Computed values

Within PBEsol, Ga3PAsN in Imm2 is found to have a volume of the conventional unit cell of 210.6 Å³ and a number of atoms in the cell of 12.
Pt3Cd3Pb2 in Pmm2 was studied in PET-OMat-S (machine-learned potential), where its unit cell volume equals 173.9 Å³ and its number of formula units Z equals 1.
CaCuO2 in Cmmm was studied in HSE06, where its volume of the conventional unit cell equals 188.1 Å³ and its number of formula units Z equals 4.
Within HSE06+D3(BJ), ordered SbSe$_{0.5}$S$_{1.5}$ in Cm is found to have a cell volume V of 287.1 Å³, a number of atoms in the cell of 12 and a volume per atom of 23.92 Å³.
Pd3P2S8 in P-3m1 was studied in BEEF-vdW, where its unit cell volume (Z = 1) equals 340.3 Å³ and its volume per atom equals 26.18 Å³.
Within SCAN, Sn$_{5}$C$_{3}$Ge$_{2}$ in P3m1 is found to have a unit-cell volume (10 atoms) of 210.5 Å³ and a volume per atom of 21.05 Å³.
Within MACE-MPA-0 (machine-learned potential), NbRu$_{2}$Co in P4/mmm is found to have a volume of the unit cell (Z = 1) of 56.00 Å³ and a volume per atom of 14.00 Å³.
Within r²SCAN, Na$_{2}$La$_{2}$Sn$_{3}$O$_{10}$ in I4/mmm is found to have a conventional cell volume of 476.6 Å³ and a number of atoms in the cell of 34.
Within PBEsol, Ag4In in Ccce is found to have a unit cell volume (20 atoms) of 394.6 Å³ and a volume per atom of 19.73 Å³.
Within PBEsol, Ti$_{4}$NiAg in P4/mmm is found to have a volume of the unit cell of 92.40 Å³, a number of formula units Z of 1 and a volume per atom of 15.40 Å³.
Ta$_{9}$W$_{4}$Os$_{3}$Se$_{2}$ in P4mm was studied in r2SCAN+rVV10, where its conventional cell volume equals 307.6 Å³, its number of formula units Z equals 1 and its volume per atom equals 17.09 Å³.
Within PBEsol, LiScS$_{2}$ in R-3m is found to have a volume of the conventional unit cell (hexagonal axes) of 207.5 Å³, a number of formula units Z of 3 and a volume per atom of 17.29 Å³.
Within PBEsol, Sn2Si5 in R3m is found to have a unit cell volume (hexagonal axes, Z = 6) of 1000 Å³.
Within OFR2, BaCaPd2Si2 in P4mm is found to have a unit cell volume of 137.1 Å³ and a number of formula units Z of 1.
ScCu$_{3}$P$_{2}$ in P-3m1 was studied in r²SCAN, where its unit cell volume equals 83.28 Å³ and its number of formula units Z equals 1.
Within LDA, BaSrTi$_{2}$O$_{6}$ in Fm-3m is found to have a unit cell volume of 476.7 Å³ and a number of atoms in the cell of 40.